First-principles data

Crystal  Symmetry  Theory  Result
WSSe  R3m, rhombohedral  PBE+D3(BJ)  unit-cell volume (hexagonal axes, 9 atoms) 166.6 Å³
Au5Pd7  C2/m, monoclinic  OFR2  unit-cell volume 376.8 Å³; number of formula units Z 2
Ca3MgNb2N6  P1  MS1  unit-cell volume 185.3 Å³; number of formula units Z 1
Ir5Ta4  I4/mmm, tetragonal  r²SCAN  unit-cell volume 283.9 Å³; number of atoms in the cell 18; volume per atom 15.77 Å³
Ni2ZrAl  Fm-3m  rVV10  unit-cell volume 233.1 Å³; number of formula units Z 4; volume per atom 14.57 Å³
Ca2SiO3Cl2  I4/m  r²SCAN  unit-cell volume (Z = 8) 1071 Å³
Ba3In2As2P2  Cm  PBEsol  unit-cell volume (18 atoms) 529.9 Å³; volume per atom 29.44 Å³
Ag2Au4YLa5  I4mm, tetragonal  HSEsol  unit-cell volume (24 atoms) 621.4 Å³
K2Mg2Be3F12  P213  r²SCAN  unit-cell volume (Z = 4) 956.8 Å³
Ba2SO  P-4m2, tetragonal  HSE06  unit-cell volume (Z = 1) 132.5 Å³
Rb2WO6Te  R3m, rhombohedral  r²SCAN  unit-cell volume (hexagonal axes, 30 atoms) 483.0 Å³
MgScTiCSn  Pmmm, orthorhombic  r²SCAN  unit-cell volume 84.17 Å³; number of formula units Z 1; volume per atom 16.83 Å³